{"compound": "rock salt lanthanum monotelluride", "system": "at 4.5 GPa", "method": "PBEsol", "remark": "doubtful", "electron-phonon resistivity at 300 K [μΩ-cm]": 19.9, "measured": "LaTe (NaCl type, Fm-3m) at ambient pressure: resistivity = 50 μΩ cm"}
{"compound": "TaNb3N4", "space_group": "P-6m2", "method": "PBEsol", "electron-phonon resistivity at 300 K [μΩ-cm]": 16.8}